Y₃LaK₄Te₈ (R3̄m); r2SCAN+rVV10; 3p-projected electron count per K site in the occupied bands 6.0; DOS-weighted average of E − E_VBM over occupied K 3p states -13.69 eV; 5d-projected electron count per La site in the occupied bands 1.8; 4f-projected electron count per La site in the occupied bands 0.2; DOS-weighted average of E − E_VBM over occupied La 4f states -0.92 eV; 4d-projected electron count per Y site in the occupied bands 1.8
D023 MnPd3 (I4/mmm), at 300 K; DFT-r2SCAN; median free path ℓ of the phonons that carry heat 11 nm; median speed of heat-carrying phonons 2.3 km s⁻¹; median heat-carrier lifetime 4.5 ps
cubic VPbO₃ (Pm3̄m); SCAN; DOS within ~0.2 eV of E_F 0.303 states/eV per atom; spin polarisation in the vicinity of the Fermi level 99.66 %
Pd₂Ba₃Sb₄ (C2/m); r2SCAN+rVV10; incompressibility 51 GPa
CdDyFrSe₃ (Cmcm); r2SCAN+rVV10; m_e* 0.27 mₑ
Pt₃Nd₇ (P6₃mc); DFT-r2SCAN; formation energy from the elements -0.8 eV atom⁻¹
InCoLa (C2/m); DFT-r2SCAN; magnetization M 0.0 μB/atom
Ag₂Sr₂Ba₃ (C2/m); DFT-r2SCAN; elastic tensor component C44 9.4 GPa; elastic tensor component C55 4.8 GPa; elastic tensor component C66 9.4 GPa; elastic tensor component C15 0.7 GPa; elastic tensor component C25 -1.3 GPa; elastic tensor component C35 1.6 GPa
tetragonal WBaO₄; DFT-r2SCAN; square root of the per-axis mean-square displacement (MSD) of Ba at 298 K 0.095 Å; square root of the per-axis mean-square displacement (MSD) of W at 298 K 0.090 Å; square root of the per-axis mean-square displacement (MSD) of O at 298 K 0.119 Å
GdCu6O8I (Fm-3m); Boltzmann equation in r2SCAN+U (remark: without scattering by electrons or spins; metallic, and in good metals electrons carry most of the heat; the lattice part leaves out scattering by electrons, so may be too high); lattice thermal conductivity anisotropy κ_max/κ_min at 300 K (r2SCAN+U, BTE) 1.00; smallest principal value of the lattice thermal conductivity tensor at 300 K from the Boltzmann transport equation with r²SCAN+U 11.24 W/(m K); mean phonon thermal conductivity κ_ph at 300 K calculated using r2SCAN with a Hubbard U correction 11.24 W/(m K)
monoclinic HfO2 (P21/c), Ba on Hf's site next to Sr on Hf's site; DFT-r2SCAN; (-2/-4) charge transition level above the VBM 1.35 eV
InNa₂I₃ (Immm); DFT-r2SCAN; lowest zone-center optical phonon frequency (negative if imaginary) 31.38 cm^-1; ε_∞ (isotropic average) 4.299; mean long-wavelength refractive index 2.073